DFT results

We ran r2SCAN+U on Li$_{2}$FeBO$_{4}$ in Pc, monoclinic and found that its unit cell volume is 146.1 Å³ and its number of formula units Z is 2. We ran rigid-ion Morse (force field) on MgZn2O3 in Cc and found that its unit cell volume (24 atoms) is 283.4 Å³. When A15 Ti$_{3}$Pd is calculated with WC, the unit cell volume (Z = 2) is 125.1 Å³. We ran MACE-MPA-0 (machine-learned potential) on NbMoCSi in P3m1, trigonal and found that its volume of the conventional unit cell (4 atoms) is 52.07 Å³. We ran r2SCAN+rVV10 on Tl$_{3}$Bi$_{3}$TiSe$_{8}$ in R$\bar{3}$m, rhombohedral and found that its volume of the conventional unit cell (hexagonal axes) is 1341 Å³ and its number of formula units Z is 3. We ran PBE+U on Sr3ScMnO6 in C2/c and found that its cell volume (44 atoms) is 620.4 Å³ and its volume per atom is 14.10 Å³. When KNb$_{3}$S$_{6}$ in P6$_{3}$22, hexagonal is calculated with DFT (r2SCAN), the unit cell volume is 483.8 Å³, the number of formula units Z is 2 and the volume per atom is 24.19 Å³. When KInSe$_{2}$ in I$\bar{4}$2d, tetragonal is calculated with PBE+D3(BJ), the unit cell volume is 508.4 Å³ and the number of formula units Z is 4. We ran PET-MAD-S 1.6 (machine-learned potential) on LaB$_{2}$C$_{2}$ in P4/mbm, tetragonal and found that its unit cell volume is 116.2 Å³ and its number of atoms in the cell is 10. We ran PET-OMat-S (machine-learned potential) on MoRu2RhAl2 in P4mm and found that its unit cell volume is 83.76 Å³ and its number of formula units Z is 1. When K$_{7}$CuTa$_{8}$O$_{24}$ in P4mm, tetragonal is calculated with r2SCAN+U, the unit-cell volume is 508.0 Å³ and the number of atoms in the cell is 40. When Y$_{3}$Ni$_{6}$Pb$_{5}$ in Immm, orthorhombic is calculated with DFT (r2SCAN), the unit-cell volume is 543.2 Å³ and the number of atoms in the cell is 28. We ran DFT (r2SCAN) on Sr8BeMn3Ge8O4S24 in I-4 and found that its cell volume (96 atoms) is 2223 Å³. When MoN in P63/mmc is calculated with DFT (PBEsol), the volume of the conventional unit cell is 78.61 Å³ and the number of atoms in the cell is 8. We ran hybrid DFT (HSE06) on LaTaO$_{4}$ in P2/c, monoclinic and found that its cell volume (Z = 2) is 165.1 Å³. We ran DFT (r2SCAN) on CuAu$_{6}$Al$_{3}$ in P2$_{1}$/m, monoclinic and found that its volume of the unit cell (20 atoms) is 345.6 Å³ and its volume per atom is 17.28 Å³. When BaAlSbO in P6$_{3}$mc, hexagonal is calculated with DFT (r2SCAN), the cell volume V (8 atoms) is 207.9 Å³ and the volume per atom is 25.99 Å³. When RhPtCd$_{4}$ in I4/mmm, tetragonal is calculated with MACE-MPA-0 (machine-learned potential), the volume of the conventional unit cell is 268.3 Å³, the number of formula units Z is 2 and the volume per atom is 22.36 Å³. We ran SevenNet-l3i5 (machine-learned potential) on Hf$_{2}$SiGe$_{3}$N$_{8}$ in Cm, monoclinic and found that its unit cell volume is 313.2 Å³ and its number of atoms in the cell is 28. When ε-HfH$_{2}$ is calculated with PET-OMAD-S (machine-learned potential), the conventional cell volume (Z = 2) is 50.90 Å³. When Bi2ZnO5 in Pbca is calculated with DFT (r2SCAN), the cell volume V is 892.2 Å³ and the number of atoms in the cell is 64. We ran DFT (PBE) on ZrTiO$_{4}$ in Pmc2$_{1}$, orthorhombic and found that its volume of the unit cell (12 atoms) is 227.5 Å³. When NaFeVSe$_{3}$ in P2$_{1}$/m, monoclinic is calculated with DFT (r2SCAN), the unit cell volume (Z = 2) is 251.2 Å³. When CsYIn$_{2}$Br$_{6}$ in R3, rhombohedral is calculated with hybrid DFT (HSE06), the unit cell volume (hexagonal axes, Z = 3) is 1280 Å³. We ran DFT (r2SCAN) on Pt$_{5}$HgP in P4/mmm, tetragonal and found that its unit cell volume (7 atoms) is 111.4 Å³. When RbOsO₄ in Pbcn is calculated with r2SCAN+rVV10, the conventional cell volume (Z = 4) is 459.1 Å³. We ran DFT (PBEsol) on WMo$_{6}$ in R$\bar{3}$, rhombohedral and found that its unit cell volume (hexagonal axes) is 323.6 Å³ and its number of formula units Z is 3. When Sc$_{2}$AgGa$_{3}$ in P3m1, trigonal is calculated with PET-OMat-S (machine-learned potential), the volume of the unit cell (6 atoms) is 112.5 Å³. When AgCuCdSiTe$_{4}$ in I$\bar{4}$, tetragonal is calculated with DFT (r2SCAN), the unit cell volume (Z = 2) is 474.9 Å³. When Ba3HgTe3 in P4/nmm is calculated with r2SCAN+rVV10, the unit-cell volume is 565.3 Å³, the number of formula units Z is 2 and the volume per atom is 40.38 Å³. We ran DFT (PBEsol) on Y$_{2}$Rh$_{2}$Au in P4/mbm, tetragonal and found that its cell volume is 195.5 Å³ and its number of formula units Z is 2. We ran DFT (r2SCAN) on MoMn2FeB4 in Pm and found that its unit cell volume (Z = 1) is 72.00 Å³.